Calculated properties

Crystal & Space group & Theory & Result \\
\hline
trigonal Ta₈Si₃C & P-3m1 & r2SCAN+SOC & volume of the unit cell 200.0 Å³; number of atoms in the cell 12 \\
trigonal ordered In₀.₅Al₀.₅P₀.₅As₀.₅ & P3m1 & DFT (PBE) & volume of the unit cell 99.55 Å³; number of atoms in the cell 4 \\
monoclinic GeBiF₅ & C2/c & SevenNet-0 (machine-learned potential) & volume of the unit cell (Z = 4) 559.3 Å³ \\
orthorhombic Cd₂SeTe & Pmn2₁ & DFT (PBEsol) & volume of the unit cell 248.0 Å³; number of formula units Z 2 \\
triclinic Y₂Cl₂I₃Br & P1 & r2SCAN+D3(BJ) & volume of the unit cell 312.0 Å³; number of formula units Z 1 \\
tetragonal Sr₂HfTiO₆ & I4/m & DFT (PBE) & volume of the unit cell 262.1 Å³; number of formula units Z 2 \\
tetragonal elemental bismuth & P4/nmm & MACE-MPA-0 (machine-learned potential) & volume of the unit cell (2 atoms) 69.58 Å³ \\
orthorhombic dicopper sulfide & Cmcm & SevenNet-l3i5 (machine-learned potential) & volume of the unit cell (Z = 4) 199.2 Å³ \\